According to DFT (r2SCAN), Al3LaGe3 (space group R-3, No. 148) has an EFG tensor eigenvalue V_zz for La of -1.08 ×10²¹ V/m², an asymmetry parameter of the electric field gradient at La of 0.00, an unsigned quadrupole coupling constant (QCC) of La of 5.40 MHz, a highest ν_NQR(La) of 1.16 MHz, an EFG tensor eigenvalue V_zz for Al of 0.27 ×10²¹ V/m² and an asymmetry parameter of the electric field gradient at Al of 0.76.